compound; symmetry; system; theory; remark; result
Er₃DyNa₄Se₈; R-3m; -; r2SCAN+rVV10; -; "electron density of states mass 1.2 m_e; effective density of conduction states at 300 K 3.3e+19 per cm³; distance to the next conduction band 0.00 eV; hole mass 0.72 m_e; hole density of states mass 1.4 m_e; effective density of valence states at 300 K 4.3e+19 per cm³"
Al₃Mn; P4₂/mnm; +1.6% biaxial strain in (001), no Poisson relaxation; PET-OMat-S (machine-learned potential); -; "energy relative to the unstrained cell 5.593 meV/atom; mean in-plane stress, positive in tension 3.346 GPa"
V₂Gd₂O₇; C2; -; r2SCAN+U shifted to the HSE06 gap; -; "refractive index at long wavelengths 2.17; electronic permittivity 4.71; refractive index at 589 nm 2.48; birefringence at long wavelengths 0.532; birefringence at 589 nm 1.114; onset of direct absorption at 1 per μm 2.59 eV"
Ba13In2; P-1; -; DFT (r2SCAN); -; states at the Fermi level 0.78 per eV per atom
WSe₂ monolayer channel with an amorphous Ta₀.₉Nb₀.₁O₂.₁₄N₀.₂₄ dielectric; -; -; r2SCAN with hybrid band edges; "a learned potential made the glass; this method failed its lab check"; "electron barrier 0.077 eV; hole barrier 2.743 eV"
Ti10CuSn6; P-31m; -; DFT (r2SCAN); -; "elastic constant (C11) 196 GPa; elastic constant (C12) 98.3 GPa; elastic constant (C13) 53.3 GPa; elastic constant (C33) 206 GPa; elastic constant (C44) 46.3 GPa; elastic constant (C15) 27.8 GPa"
K2SrLa3Ca6; I4mm; -; HISS; -; computed band gap 0.00 eV
ZnGa5P6; Cm; -; DFT (PBEsol); -; computed band gap 0.00 eV
TiNpI₆; P-31m; -; hybrid DFT (HSE06); -; "sizes of the largest moments within atomic spheres (Np) 3.83 μB; sizes of the largest moments within atomic spheres (Ti) 0.88 μB"
MoIn₃O₇; P2₁; -; r2SCAN+U; -; "shear modulus 71 GPa; Young's modulus 186 GPa"
Ag2BeGeSe4; I-4; -; HSE06 with spin–orbit coupling; -; "undoped Seebeck coefficient (a, 900 K) -610 μV/K; undoped Seebeck coefficient (c, 900 K) -627 μV/K"
W₂ZnCdN₄; P3m1; -; r2SCAN+rVV10; -; "density 11.18 g/cm³; energy above competing phases 118 meV/atom; cohesive energy 5.23 eV/atom; states at Fermi level 0.16 per eV per atom"